Simulation summary

## potassium lithium sulfate (P31c)
r²SCAN results
isochoric specific heat at 298 K: 0.833 J/(g K)

## strontium tetrachloroaluminate (P2/c)
r²SCAN+rVV10 results
isochoric specific heat at 298 K: 0.579 J/(g K)